Formula & Method & Remark & Result \\
\hline
cubic LaCd(100)/half-Heusler ZrCoBi(100) junction & r2SCAN+rVV10 & this method failed a lab check: work of separation & work of separation W$_{sep}$ 2.32 J/m2 \\
orthorhombic CaCl$_{2}$(010)/cubic PbS(100) junction & r2SCAN+rVV10 & - & work of separation W$_{sep}$ 0.348 J/m2; shortest film–substrate distance 2.82 Å; interfacial dipole 1.60 eV \\
Pbcn Mo2C(010) on I41/amd TiO2(101) & r2SCAN+rVV10 & this method failed a lab check: work of separation & work of separation W$_{sep}$ 1.81 J/m2 \\
Fm-3m MgO(100) on P-4m2 HgCdTe2(001) [zincblende (100)] & r2SCAN+rVV10 & - & work of separation W$_{sep}$ 0.304 J/m2; shortest film–substrate distance 3.30 Å; interfacial dipole -0.0716 eV \\
orthorhombic CrB(010)/monoclinic MgGeO$_{3}$(110) junction & r2SCAN+rVV10 & this method failed a lab check: work of separation & work of separation W$_{sep}$ 1.53 J/m2 \\
Cu3Au-type HfIr$_{3}$(100)/cubic CoSi(100) junction & r2SCAN+rVV10 & - & work of separation W$_{sep}$ 4.68 J/m2; shortest film–substrate distance 2.25 Å; work function of HfIr$_{3}$ minus that of CoSi 0.534 eV \\
P42/mnm MgF2(100) on Fd-3m La2Zr2O7(110) & r2SCAN+rVV10 & - & work of separation W$_{sep}$ 0.619 J/m2; shortest film–substrate distance 1.91 Å; interfacial dipole 0.886 eV \\
hexagonal Mo$_{2}$GaC(0001)/body-centered cubic Nb(111) junction & r2SCAN+rVV10 & - & work of separation W$_{sep}$ 4.55 J/m2; shortest film–substrate distance 2.64 Å; work function of Mo$_{2}$GaC minus that of Nb 0.81 eV \\
rhombohedral YOF(0001)/trigonal CaI$_{2}$(0001) junction & r2SCAN+rVV10 & - & work of separation W$_{sep}$ 0.19 J/m2; shortest film–substrate distance 3.11 Å; interfacial dipole 0.15 eV \\
Nb(110)/Ca-terminated CaZrO$_{3}$(010) (orthorhombic perovskite type) & r2SCAN+rVV10 & this method failed a lab check: a work of adhesion's change between two substrates & work of separation W$_{sep}$ 1.49 J/m2; work of adhesion (limited to the metal's work of cohesion) 1.49 J/m2; contact angle 113 ° \\
CuAu-type NbIr(101)/rhombohedral Ga$_{2}$O$_{3}$(0001) junction & r2SCAN+rVV10 & this method failed a lab check: work of separation & work of separation W$_{sep}$ 2.49 J/m2 \\
cubic InP(110)/orthorhombic Ag$_{2}$SO$_{4}$(011) junction & r2SCAN+rVV10 & - & work of separation W$_{sep}$ 1.17 J/m2; shortest film–substrate distance 2.19 Å; interfacial dipole 0.0538 eV \\
cubic CdSe(110)/cubic ZnTe(110) junction & r2SCAN+rVV10 & - & work of separation W$_{sep}$ 0.938 J/m2; shortest film–substrate distance 2.44 Å \\
cubic YPt$_{3}$(111)/hexagonal InGaO$_{3}$(0001) junction & r2SCAN+rVV10 & this method failed a lab check: work of separation & work of separation W$_{sep}$ 1.98 J/m2 \\
Pnma MoO3(100) on R-3m LaCuO2(01-12) & r2SCAN+rVV10 & - & work of separation W$_{sep}$ 0.579 J/m2; shortest film–substrate distance 2.53 Å; interfacial dipole 1.95 eV \\
cubic CdTe(110)/rhombohedral KNdTe$_{2}$(10$\bar{1}$4) junction & r2SCAN+rVV10 & - & work of separation W$_{sep}$ 0.415 J/m2; shortest film–substrate distance 2.92 Å; interfacial dipole 0.786 eV \\